First-principles data

H at an interstitial site in TmNi4In in F-43m, cubic was studied in r2SCAN (remark: 4f moments left out), where its binding energy of a single interstitial H atom equals 0.18 eV, its relaxation volume of one H interstitial equals 4.6 Å³ and its total magnetic moment of the cell with one extra H atom relative to the pristine cell equals 0.00 μB.

H at an interstitial site in TmNi2Ge2 in I4/mmm, tetragonal was studied in r2SCAN (remark: 4f moments left out), where its binding energy of a single interstitial H atom equals -0.35 eV, its relaxation volume of one H interstitial equals 2.6 Å³ and its total magnetic moment of the cell with one extra H atom relative to the pristine cell equals 0.00 μB.

H at an interstitial site in ordered Ta0.5Nb0.5C in I4_1/amd, tetragonal was studied in r2SCAN, where its binding energy of a single interstitial H atom equals -1.80 eV, its relaxation volume of one H interstitial equals 3.8 Å³ and its total magnetic moment of the cell with one extra H atom relative to the pristine cell equals 0.00 μB.